r²SCAN predicts that the K-Au compound KAu₂ in #227 has a resistivity at 300 K of a square wire 8 nm wide in r2SCAN of 46.9 μΩ cm.